Simulation summary

HgS (Pmmn), (100)-oriented surface, thickness t = 6.3 Å by DFT-r2SCAN → E_vac − E_CBM 4.9 eV
Y4C7 (P2_1/c), (010)-oriented surface, Y-terminated, with Y and C beneath, from the bulk band edges by DFT-HSE06 → E_vac − E_CBM 2.5 eV
LiTaO2 (P6_3/mmc), (0001)-oriented surface, terminated by half a layer of Li, with O beneath, from the bulk band edges by DFT-r2SCAN (remark: The ionisation energy lies outside the usual range, so it may be wrong) → E_vac − E_CBM -0.9 eV
Sr2Ti6O13 (C2/m), (100)-oriented surface, O-terminated, with Sr beneath, from the bulk band edges by r2SCAN+U → E_vac − E_CBM 3.5 eV
ScAlCO (P6_3mc), (11-20)-oriented surface, ScAlCO-terminated, with ScAlCO beneath, from the bulk band edges by DFT-r2SCAN → E_vac − E_CBM 2.7 eV
SnS (Cmc2_1), nanosheet, 1 ML by DFT (LDA) → E_vac − E_CBM 3.5 eV [experiment: SnS (Pnma): surface electron affinity 3.65 eV (single crystal, 300 K, XPS and IPES)]
La2O2(SO4) (C2/c), (001)-oriented surface, La-terminated, with O beneath, from the bulk band edges by DFT-HSE06 → E_vac − E_CBM -0.9 eV
scheelite LaNbO4, (112)-oriented surface, O-terminated, with 2 O beneath, from the bulk band edges by DFT-HSE06 → E_vac − E_CBM 2.3 eV
Cs3(HSeO4)(SeO4) (P2_1/m), (101)-oriented surface, terminated by 2 O (out of SeO2), with Cs, Se (out of SeO2) and O beneath, from the bulk band edges by DFT-HSE06 → E_vac − E_CBM 2.0 eV
Li2Ta4O11 (R-3c), (01-12) surface, ending in half a plane of Li over O, from the bulk band edges by DFT-r2SCAN → E_vac − E_CBM 4.6 eV
Cd2SeS (I-42d), (001)-oriented surface, terminated by half a layer of Cd, with SeS beneath, from the bulk band edges by r2SCAN+rVV10 → E_vac − E_CBM 4.5 eV
beta-MgMoO4 (C2/m), (010)-oriented surface, terminated by 2 O (out of 6 O), with Mg, half a layer of Mo, 4 O (out of 6 O) and Mg2Mo2O4 beneath, from the bulk band edges by DFT-r2SCAN → E_vac − E_CBM 3.2 eV
Hg2SeTe (Pmn2_1), (010)-oriented surface, thickness t = 9.0 Å by DFT-PBEsol → E_vac − E_CBM 4.5 eV
TiNbSbO6 (P-1), (01-1) surface, ending in O (out of NbO) over O, O, Nb (out of NbO) and Sb, from the bulk band edges by DFT-r2SCAN → E_vac − E_CBM 5.0 eV
MnAlCrO4 (Imma), (001) surface, ending in half a plane of Mn over 2 O and 2 Al, from the bulk band edges by r2SCAN+U → E_vac − E_CBM 2.6 eV
InClBr2 (C2), nanosheet, 1 ML by DFT-r2SCAN → E_vac − E_CBM 4.0 eV